Calculated properties

r2SCAN+rVV10 run on Sr2ScRuO6(100) slab [No. 12] (remark: from the mean of two faces 1.8 eV apart; about 1.6 eV more on a face of like energy) finished: depth of the conduction band minimum below the vacuum level in semilocal DFT = 3.71 eV, surface semilocal ionization energy = 4.46 eV